DFT results

According to r2SCAN+rVV10, ZrSiSe(001) on top of Bi4Ge3O12(100), coincidence cell 2 has a shortest interatomic distance across the interface of 2.12 Å and an interface dipole barrier of -0.811 eV.
According to r2SCAN+rVV10, CoAl(111) on top of Sr3P2O8(0001) has a shortest interatomic distance across the interface of 1.94 Å and an interface dipole barrier of 2.80 eV.